According to DFT-r2SCAN, Ti2NbB4 (Imm2) has a minimum coincidence cell area A_min on ZnO(0001) for misfit up to 2% of 27 Å² and an epitaxial strain on ZnO(0001) (best simple match) of 1.2 %.